r2SCAN meta-GGA run on Cd3BeSe2Te2 (Pmm2, #25) finished: energy of formation = -0.59 eV/atom
DFT (PBEsol) run on Ta-Fe-Sn compound Ta3Fe8Sn (R3m, #160) finished: energy of formation = -0.20 eV/atom